cubic Ba2ZrSnO6 (space group Fm-3m)
functional: r²SCAN
volume of the conventional unit cell (40 atoms): 579.3 Å³

HfZrAu8 (space group P4/m)
functional: HSE
unit cell volume: 178.8 Å³
number of formula units Z: 1

rock-salt ScSb
functional: GGA-PBEsol
cell volume V: 196.9 Å³
number of atoms in the cell: 8
volume per atom: 24.61 Å³

orthorhombic KTe2 (space group Immm)
functional: r2SCAN+rVV10
cell volume V (6 atoms): 223.6 Å³
volume per atom: 37.26 Å³

hexagonal Sc2NbB6 (space group P6/mmm)
functional: r²SCAN
cell volume: 86.58 Å³
number of atoms in the cell: 9

monoclinic Pt3Te2 (space group C2/m)
functional: r2SCAN+D4
unit-cell volume: 219.5 Å³
number of atoms in the cell: 10
volume per atom: 21.95 Å³

triclinic Cr3O5 (space group P-1)
functional: r2SCAN+U
cell volume (Z = 4): 340.8 Å³

monoclinic Ag2CdGeTe3Se (space group Cm)
functional: MACE-MPA-0 (machine-learned potential)
volume of the conventional unit cell (16 atoms): 510.0 Å³
volume per atom: 31.88 Å³

monoclinic Re4Si7 (space group Cm)
functional: HSE
cell volume V: 596.6 Å³
number of formula units Z: 4
volume per atom: 13.56 Å³

rhombohedral Pr4CuS3 (space group R-3m)
functional: r²SCAN
unit cell volume (hexagonal axes): 603.1 Å³
number of formula units Z: 3

monoclinic TiHf2NbC4 (space group C2/m)
functional: PET-OMat-S (machine-learned potential)
unit cell volume: 186.6 Å³
number of atoms in the cell: 16

RhPt3 (space group Pm-3m)
functional: DFT-LDA
cell volume: 57.76 Å³
number of formula units Z: 1

tetragonal UAg2Ge2 (space group I4/mmm)
functional: GGA-PBEsol
unit cell volume: 188.5 Å³
number of atoms in the cell: 10

rhombohedral RuH3 (space group R-3c)
functional: GGA-PBE
unit cell volume (hexagonal axes): 155.5 Å³
number of atoms in the cell: 24

Fe5CoPtNi5 (space group Cm)
functional: EAM (force field)
volume of the conventional unit cell (Z = 2): 272.1 Å³

orthorhombic TiMoAl4 (space group Amm2)
functional: GGA-PBE
unit cell volume (12 atoms): 186.4 Å³
volume per atom: 15.54 Å³

Cs3Cr3Bi7As2 (space group Cm)
functional: r²SCAN
unit-cell volume: 1107 Å³
number of atoms in the cell: 30

tetragonal Mn2CoPt (space group P4/mmm)
functional: optB86b-vdW
unit cell volume: 47.47 Å³
number of formula units Z: 1

HfO2 (space group P42/nmc)
functional: GGA-PBEsol
unit cell volume: 64.75 Å³
number of formula units Z: 2

rhombohedral InGeP (space group R3m)
functional: r²SCAN
cell volume (hexagonal axes, 18 atoms): 447.1 Å³

cubic Fe3TiS4 (space group P-43m)
functional: r²SCAN
unit cell volume (8 atoms): 164.6 Å³
volume per atom: 20.58 Å³

tetragonal Rb3MoOCl4 (space group P4/mmm)
functional: r2SCAN+rVV10
cell volume V (9 atoms): 214.1 Å³

KCl
functional: PBE+D4
unit cell volume (8 atoms): 251.2 Å³
volume per atom: 31.40 Å³

perovskite CsCaH3
functional: r²SCAN
unit cell volume: 97.81 Å³
number of atoms in the cell: 5